First-principles data

According to DFT-PBEsol, Au₂CuSn₄ in R-3m (with the lattice vectors of Au₂AgSn₄) has a bulk modulus of 63 GPa. At the r2SCAN+rVV10 level, HgReCl₆ in P-31c shows a bulk modulus of 18 GPa. According to DFT (r2SCAN), Mg7(HAsO4)4(AsO4)2 in P-1 has a bulk modulus of 95 GPa. At the r2SCAN+rVV10 level, SrCoB in P4/nmm shows a bulk modulus of 59 GPa. At the DFT (r2SCAN) level, Ni₂Ru in Immm shows a bulk modulus of 210 GPa. At the r2SCAN+rVV10 level, BaPtAgSb₂ in P4/nmm shows a bulk modulus of 78 GPa. According to DFT (r2SCAN), Ba2YOsO6 in Fm-3m has a bulk modulus of 153 GPa. At the DFT (r2SCAN) level, Y₅Ge₃C in P6₃/mcm shows a bulk modulus of 81 GPa. According to DFT (r2SCAN), GaTi₄N₃ in P6₃/mmc has a bulk modulus of 217 GPa. According to DFT (r2SCAN), MgRh2Sn in Fm-3m has a bulk modulus of 166 GPa. At the DFT-PBEsol level, Ta3TiN2 in P3m1 shows a bulk modulus of 264 GPa. According to DFT (r2SCAN), ZrNi₂P₂ in I4/mmm has a bulk modulus of 189 GPa.